DFT results

When Y₂PdGe in No. 38 is calculated with HSE06, the min. optical phonon freq. at Γ (imag. as negative) is 91.54 1/cm.

We ran GGA-PBEsol on GeTiO₄ in No. 9 and found that its min. optical phonon freq. at Γ (imag. as negative) is 13.44 1/cm.

When ordered Ga₁.₅Al₀.₅NP in No. 8 (uniaxial [010] strain of -0.75%) is calculated with PET-OMat-S+D3(BJ) (machine-learned potential), the min. optical phonon freq. at Γ (imag. as negative) is 79.29 1/cm.

When BaLaNi₂Bi₂ in No. 164 is calculated with r²SCAN, the min. optical phonon freq. at Γ (imag. as negative) is 43.31 1/cm.

We ran PET-MAD-S 1.6 (machine-learned potential) on KAgZrF6 in P312 and found that its min. optical phonon freq. at Γ (imag. as negative) is 26.62 1/cm.

When VMnGa in No. 107 (uniaxial [001] strain of -1.5%) is calculated with r²SCAN, the min. optical phonon freq. at Γ (imag. as negative) is 196.3 1/cm.

We ran GGA-PBEsol on scheelite-type scandium vanadate (+1.5% (001) biaxial strain) and found that its min. optical phonon freq. at Γ (imag. as negative) is 174.6 1/cm, its relative permittivity ε_r (electronic contribution, averaged over directions) is 6.145, its directionally averaged long-wavelength refractive index is 2.479 and its birefringence (n_e − n_o) is -0.168.

We ran r²SCAN on MgAuZn₂ in No. 139 (lattice fixed to that of MgPdZn₂) and found that its min. optical phonon freq. at Γ (imag. as negative) is 109.8 1/cm.

When ordered Mg₀.₂₅Cd₀.₅Hg₀.₂₅S in No. 6 (uniaxial [001] strain of +1.2%) is calculated with r²SCAN, the min. optical phonon freq. at Γ (imag. as negative) is 28.42 1/cm, the relative permittivity ε_r (electronic contribution, averaged over directions) is 5.471 and the directionally averaged long-wavelength refractive index is 2.339.

We ran r²SCAN on Ca4N2ClI in R-3m and found that its min. optical phonon freq. at Γ (imag. as negative) is 64.53 1/cm, its relative permittivity ε_r (electronic contribution, averaged over directions) is 4.726, its directionally averaged long-wavelength refractive index is 2.174 and its birefringence (n_e − n_o) is -0.056.

When InGa3AlN5 in R3m is calculated with GFN1-xTB (tight binding), the min. optical phonon freq. at Γ (imag. as negative) is 53.94 1/cm.

When NbZn2Ga in P4/mmm is calculated with SevenNet-l3i5 (machine-learned potential), the min. optical phonon freq. at Γ (imag. as negative) is 118.8 1/cm.

We ran GGA-PBEsol on In₅As₃SO₂ in No. 25 (+1.6% [100] uniaxial strain, lateral dimensions fixed) and found that its min. optical phonon freq. at Γ (imag. as negative) is -26.51 1/cm.

We ran GGA-PBEsol on Ga2AlAsSb2 in I-4m2 and found that its min. optical phonon freq. at Γ (imag. as negative) is 53.22 1/cm.

When HfTaIn₄ in No. 123 (+1% (001) biaxial strain) is calculated with MACE-MPA-0 (machine-learned potential), the min. optical phonon freq. at Γ (imag. as negative) is 53.65 1/cm.

We ran r²SCAN on ordered ZnS₀.₅Se₀.₂₅Te₀.₂₅ in No. 8 and found that its min. optical phonon freq. at Γ (imag. as negative) is 50.97 1/cm, its relative permittivity ε_r (electronic contribution, averaged over directions) is 6.261 and its directionally averaged long-wavelength refractive index is 2.502.

We ran PET-MAD-S 1.6 (machine-learned potential) on ordered WNbGe₀.₅Si₃.₅ in No. 99 and found that its min. optical phonon freq. at Γ (imag. as negative) is 85.12 1/cm.

When HfTi₂V₆Mn₃ in No. 71 (-2.4% (001) biaxial strain) is calculated with PET-OMat-S (machine-learned potential), the min. optical phonon freq. at Γ (imag. as negative) is 128.3 1/cm.

When ordered Ga₀.₂₅Al₀.₇₅Sb₀.₇₅As₀.₂₅ in No. 25 is calculated with HSE06, the min. optical phonon freq. at Γ (imag. as negative) is 65.11 1/cm.

We ran r²SCAN on CaGeF₆ in No. 148 (lattice fixed to that of SrGeF₆) and found that its min. optical phonon freq. at Γ (imag. as negative) is 85.65 1/cm, its relative permittivity ε_r (electronic contribution, averaged over directions) is 1.936, its directionally averaged long-wavelength refractive index is 1.391 and its birefringence (n_e − n_o) is 0.015.

When 3R-TaS2 in R3m (-3% uniaxial strain along [0001], other dimensions held) is calculated with rVV10, the min. optical phonon freq. at Γ (imag. as negative) is 219.2 1/cm.

We ran HSE06 on Ag₂Te₂Se in No. 12 (shear strain of +1.2% between the [100] and [010] directions) and found that its min. optical phonon freq. at Γ (imag. as negative) is 36.82 1/cm.

We ran MACE-MPA-0 (machine-learned potential) on Lu₂AgP₂O in No. 12 and found that its min. optical phonon freq. at Γ (imag. as negative) is 72.95 1/cm.

When Sn₂PtSSe₅ in No. 156 (P = 4 GPa) is calculated with rev-vdW-DF2, the min. optical phonon freq. at Γ (imag. as negative) is 33.16 1/cm.

We ran GGA-PBEsol on zinc orthostannate in No. 55 and found that its min. optical phonon freq. at Γ (imag. as negative) is 50.27 1/cm, its Tr(κ_L)/3 at 300 K is 9.587 W/(m·K) and its orientation-averaged phonon thermal conductivity at 300 K for isotopically pure material is 9.753 W/(m·K).

We ran HSE06 on ZrAgZn in No. 187 and found that its min. optical phonon freq. at Γ (imag. as negative) is 79.80 1/cm.

We ran PET-MAD-S 1.6+D3(BJ) (machine-learned potential) on 2H-chromium disulfide and found that its min. optical phonon freq. at Γ (imag. as negative) is 32.41 1/cm.

When Ca₂SrHf₂O₇ in No. 139 is calculated with GGA-PBEsol, the min. optical phonon freq. at Γ (imag. as negative) is -117.2 1/cm, the relative permittivity ε_r (electronic contribution, averaged over directions) is 4.294, the directionally averaged long-wavelength refractive index is 2.072 and the birefringence (n_e − n_o) is 0.032.

When Cs₂GeCl₅Br in No. 107 is calculated with PBEsol+D3, the min. optical phonon freq. at Γ (imag. as negative) is 56.34 1/cm.

We ran GGA-PBEsol on ordered Ta₀.₅Nb₀.₅PtPd₄ in No. 12 (uniaxial [100] strain of +1.5%) and found that its min. optical phonon freq. at Γ (imag. as negative) is 67.80 1/cm.

We ran HSE06 on Nb3B4 in Immm and found that its min. optical phonon freq. at Γ (imag. as negative) is 203.0 1/cm.

When ZrGe₂C₃ in No. 44 is calculated with GGA-PBEsol, the min. optical phonon freq. at Γ (imag. as negative) is 125.4 1/cm.